crystal & space group & system & method & result \\
\hline
ScIrCoB2 & I-4m2 & - & MACE-MPA-0 (machine-learned potential) & lowest optical phonon at the zone centre (negative if imaginary) 151.6 cm⁻¹ \\
NaRa2O6Cl & Fm-3m & - & GGA-PBEsol & lowest optical phonon at the zone centre (negative if imaginary) 97.01 cm⁻¹; birefringence (extraordinary less ordinary index) 0.000 \\
C28H12F4N4O2S2 & P-1 & at 2 GPa & rVV10 & lowest optical phonon at the zone centre (negative if imaginary) 56.92 cm⁻¹ \\
Mg1 Sn2 Te3 & P-3m1, no. 164 & - & GGA-PBEsol & lowest optical phonon at the zone centre (negative if imaginary) 55.81 cm⁻¹ \\